First-principles data

Calculations on magnesium oxide (#136) with HSE06+BSE yield a refractive index at 589 nm with excitons of 1.818. As measured, MgO (Fm-3m) has a refractive index of 1.7366 (at 589 nm, isotropic). Calculations on O6Ra2SnZr (#225) with HSE06+BSE yield a refractive index at 589 nm with excitons of 2.188. With HSE06+BSE, we obtain for Be2N3P (#36) (-0.75% strain applied along the [001] axis) a refractive index at 589 nm with excitons of 2.180.